Simulation summary

At the r²SCAN level, GaAlN₂ (R3̄m) (at 1.5 GPa) shows a volume change of -0.570 %.
According to r²SCAN, Ag₂SiS₃ (Cc) has a second-order elastic constant C46 of -3.6 GPa.
At the r²SCAN+U level, MnTiMoO₆ (P4₂nm) shows a mean Bader basin volume V_Bader of Mn of 7.9 Å^3, a mean Bader basin volume V_Bader of Ti of 6.8 Å^3, a mean Bader basin volume V_Bader of Mo of 9.2 Å^3 and a mean Bader basin volume V_Bader of O of 12.0 Å^3.
At the HSE06 level, a gallium dopant on a silicon site paired with an interstitial lithium atom in α-quartz SiO₂ (P3₂21) (remark: Ga_Si–Li_i(-2) can rearrange into a lower defect; the host may rearrange around Ga_Si–Li_i(-2); some electrons of Ga_Si–Li_i(-2) may be the host's own; Ga_Si–Li_i can rearrange into a lower defect; shallow levels aren't counted) shows a lowest stable net charge of -2 e.
At the LDA (VWN) level, Pd₄Ni (I4/mmm) (+2% uniaxial strain along [110]) shows a net spin moment of 0.36 μB/atom.
At the r²SCAN level, Ba₃In₄O₉ (R32) (remark: has imaginary modes) shows a softest phonon mode frequency (negative if unstable) of -35 cm^-1, a highest phonon frequency ω_max of 678 cm^-1 and a highest LO phonon frequency at Γ of 678 cm^-1.
According to r²SCAN with HSE06 band edges, interstitial H in Cs2HfF6 (P-3m1) has a trap level E_t − E_v (-/+) of 6.26 eV and a trap depth E_c − E_t (-/+) of 3.31 eV.
According to r²SCAN+rVV10, Fr₂ReCl₆ (Fm3̄m) has a heat of formation of -1.69 eV atom⁻¹.